First-principles data

We ran r²SCAN+rVV10 on the Ru (0001)/SrF<sub>2</sub> (111) interface (remark: this method failed a lab check: work of separation) and found that its work of separation is 0.544 J/m2.

When AlInPd<sub>4</sub>Y<sub>2</sub> (P-3m1) is calculated with r2SCAN meta-GGA, the Y 4d contribution to N(E<sub>F</sub>) in states per eV per Y atom is 0.69, the Pd 4d contribution to N(E<sub>F</sub>) in states per eV per Pd atom is 0.16, the In 5s contribution to N(E<sub>F</sub>) in states per eV per In atom is 0.051, the In 5p contribution to N(E<sub>F</sub>) in states per eV per In atom is 0.78 and the Al 3p contribution to N(E<sub>F</sub>) in states per eV per Al atom is 0.77.